Within DFT (PBEsol), NaSr₂O₆Br (Fm3̄m) is found to have a unit cell volume of 496.2 Å³ and a number of formula units Z of 4.

Within hybrid DFT (HSE06), AlNb2Mo3 (P2/m) is found to have a unit cell volume (Z = 1) of 96.24 Å³ and a volume per atom of 16.04 Å³.

ZnHg₄S₂Se₃ (Imm2) was studied in DFT (PBEsol), where its unit cell volume equals 524.0 Å³ and its number of formula units Z equals 2.

Within DFT (PBEsol), ordered InGa₀.₅Al₀.₅O₃ (P6̄m2) is found to have a unit cell volume (10 atoms) of 112.6 Å³.

Within DFT (r2SCAN), Na3La3S3Te2Se (Cm) is found to have a unit cell volume of 696.5 Å³ and a number of formula units Z of 2.

Within DFT (r2SCAN), Li₃CaVN₃ (R3̄) is found to have a unit cell volume (hexagonal axes, 48 atoms) of 541.0 Å³ and a volume per atom of 11.27 Å³.

TiW₂Ni₂Ir₅ (Amm2) was studied in DFT (r2SCAN), where its unit cell volume (20 atoms) equals 278.8 Å³ and its volume per atom equals 13.94 Å³.

Within DFT (PBEsol), Ca2GeS4 (P21/m) is found to have a unit cell volume of 309.5 Å³ and a number of atoms in the cell of 14.

Within MACE-MPA-0+D3(BJ) (machine-learned potential), Al₂GeO₅ (Pnma) is found to have a unit cell volume (32 atoms) of 357.0 Å³.

Within HSE03, NbAgGe₂ (P4/nmm) is found to have a unit cell volume (Z = 2) of 133.7 Å³.

Within DFT (PBEsol), Ba₂SnSbO₆ (Fm3̄m) is found to have a unit cell volume of 583.5 Å³, a number of formula units Z of 4 and a volume per atom of 14.59 Å³.

Within DFT (r2SCAN), Hg3Ni2Te2F6 (P-3m1) is found to have a unit cell volume of 248.3 Å³ and a number of formula units Z of 1.

Within MACE-MPA-0 (machine-learned potential), Zn₃PtSn₈ (Pm3̄m) is found to have a unit cell volume of 301.2 Å³ and a number of formula units Z of 1.

C₁₄H₁₄I₆Sn (Cc) was studied in SG4, where its unit cell volume equals 2502 Å³, its number of formula units Z equals 4 and its volume per atom equals 17.87 Å³.

Ti₃Ru₂Al₃ (Pmm2) was studied in PET-OMat-S (machine-learned potential), where its unit cell volume equals 120.7 Å³ and its number of formula units Z equals 1.

SnSb₅Te₄ (I4/mmm) was studied in r2SCAN+rVV10, where its unit cell volume equals 610.2 Å³ and its number of atoms in the cell equals 20.

TiTa₇ (P4/mmm) was studied in SOGGA, where its unit cell volume equals 139.5 Å³ and its number of formula units Z equals 1.

Within hybrid DFT (HSE06), Zn₂GeSiSb₃P (P1) is found to have a unit cell volume of 205.6 Å³, a number of formula units Z of 1 and a volume per atom of 25.71 Å³.

Cu₂SiSe₂Te (Imm2) was studied in DFT (r2SCAN), where its unit cell volume equals 269.0 Å³, its number of formula units Z equals 2 and its volume per atom equals 22.41 Å³.

Within DFT (r2SCAN), CsAuBr2 (P4/nmm) is found to have a unit cell volume of 281.5 Å³ and a number of atoms in the cell of 8.

Within DFT (PBEsol), Ir3SnPb2 (R32) is found to have a unit cell volume (hexagonal axes, Z = 6) of 727.8 Å³ and a volume per atom of 20.22 Å³.

Cu₂InGaO₄ (P3̄m1) was studied in DFT (PBE), where its unit cell volume equals 102.4 Å³ and its number of formula units Z equals 1.

Within PBEsol+D4, LiHF (C2/m) is found to have a unit cell volume (Z = 4) of 101.8 Å³.

GdZnIn₂ (C2/m) was studied in DFT (r2SCAN), where its unit cell volume (16 atoms) equals 370.6 Å³.